Computed values

At the r2SCAN meta-GGA level, TlNbS₂ [P6₃/mmc, No. 194] shows a magnetic moment of 0.00 μB per formula unit.

According to r²SCAN+rVV10, Ta₂O₅ [C2, No. 5] has a total spin moment of 0.00 μB per formula unit.

According to r2SCAN meta-GGA, MnPtSi [Pnma, No. 62] has a net moment per formula unit of 3.5 μB.

According to r2SCAN meta-GGA, Fe₄Co₃ [I4/mmm, No. 139] has a net magnetic moment of 17.07 μB/formula unit.